DFT results

When L21 Pd$_{2}$TiSn is calculated with r²SCAN, the unit cell volume (Z = 4) is 264.3 Å³ and the volume per atom is 16.52 Å³.

We ran r²SCAN+rVV10 on hexagonal WMoTe$_{3}$Se (P-6m2, hexagonal) and found that its unit cell volume is 291.8 Å³ and its number of formula units Z is 2.

When Cd4SeS2Te (Pm) is calculated with PET-OMat-S+D3(BJ) (machine-learned potential), the volume of the unit cell is 226.1 Å³, the number of formula units Z is 1 and the volume per atom is 28.27 Å³.

We ran GGA-PBE on tetragonal Nb$_{4}$MoC$_{5}$ (I4/m, tetragonal) and found that its unit-cell volume (Z = 2) is 222.0 Å³.

We ran LDA on cubic IrGe (P2$_{1}$3, cubic) and found that its cell volume (8 atoms) is 112.8 Å³.

We ran GGA-PBE on Sr2Pt (Pca21) and found that its unit-cell volume is 416.0 Å³ and its number of atoms in the cell is 12.

We ran GGA-PBEsol on rhombohedral Mn$_{2}$ZrTiO$_{6}$ (R3, rhombohedral) (remark: not the ground state) and found that its conventional cell volume (hexagonal axes) is 339.3 Å³ and its number of atoms in the cell is 30.

When monoclinic W$_{3}$Mo$_{2}$ (C2/m, monoclinic) is calculated with GGA-PBE, the volume of the unit cell is 160.7 Å³ and the number of atoms in the cell is 10.